InAlZnS2Te2 (C2)
functional: r²SCAN
unit cell volume (Z = 2): 388.4 Å³

Ga2InP2As (Pmm2)
functional: PET-OMat-S (machine-learned potential)
unit cell volume (12 atoms): 283.4 Å³

B3 aluminum phosphide
functional: revTPSS
unit cell volume: 164.9 Å³
number of atoms in the cell: 8

AlCoSi (Pnma)
functional: r²SCAN
unit cell volume: 157.1 Å³
number of formula units Z: 4

Ba2CuO2F (R-3m)
functional: r²SCAN
unit cell volume (hexagonal axes, Z = 3): 387.3 Å³

GaScSr2Se5 (Cmc21)
functional: r²SCAN
unit cell volume: 938.9 Å³
number of atoms in the cell: 36
volume per atom: 26.08 Å³

Sc5Ge2 (P4/mmm)
functional: r²SCAN
unit cell volume: 151.9 Å³
number of formula units Z: 1

V17Lu2C3 (R-3m)
functional: PBE
unit cell volume (hexagonal axes, 66 atoms): 928.6 Å³
volume per atom: 14.07 Å³

Rb2TeSOF4 (Cm)
functional: SevenNet-0 (machine-learned potential)
unit cell volume: 382.2 Å³
number of formula units Z: 2

hexagonal-diamond germanium (P63/mmc)
functional: PET-MAD-S 1.6 (machine-learned potential)
unit cell volume (4 atoms): 92.13 Å³

YKCs2Br6 (I4/mmm)
functional: HSE06
unit cell volume (20 atoms): 834.8 Å³

Y7Ca3Ge6 (P312)
functional: r²SCAN
unit cell volume: 411.2 Å³
number of formula units Z: 1

ZrSnO4 (Cmmm)
functional: r2SCAN+rVV10
unit cell volume (12 atoms): 149.3 Å³

In2Pd4SnSbBi2 (Cm)
functional: PET-OMat-S (machine-learned potential)
unit cell volume: 464.2 Å³
number of formula units Z: 2

PdSn2 (Pnnm)
functional: r²SCAN
unit cell volume (6 atoms): 135.8 Å³

VYAs4 (Pmn21)
functional: PET-OMat-S (machine-learned potential)
unit cell volume (Z = 2): 227.1 Å³

Mg3SeTe2 (Imm2)
functional: PET-MAD-S 1.6 (machine-learned potential)
unit cell volume (Z = 2): 373.0 Å³
volume per atom: 31.08 Å³

Nb2CN (R-3m)
functional: PET-OMAD-S (machine-learned potential)
unit cell volume (hexagonal axes, Z = 3): 130.0 Å³
volume per atom: 10.83 Å³

ordered In0.4Ga0.6N (C2)
functional: PET-MAD-S 1.6 (machine-learned potential)
unit cell volume: 258.3 Å³
number of atoms in the cell: 20

MnF3 (P6/m)
functional: r2SCAN+U
unit cell volume: 187.7 Å³
number of atoms in the cell: 12

OsTcWSc (F-43m)
functional: r²SCAN
unit cell volume: 248.8 Å³
number of atoms in the cell: 16

PbHgAg2S2TeSe (P1)
functional: MACE-MPA-0 (machine-learned potential)
unit cell volume: 234.4 Å³
number of formula units Z: 1

Zr2Hf2CN3 (Pmm2)
functional: r²SCAN
unit cell volume (Z = 1): 96.51 Å³

AgAuPtY (F222)
functional: SG4
unit cell volume (Z = 4): 289.2 Å³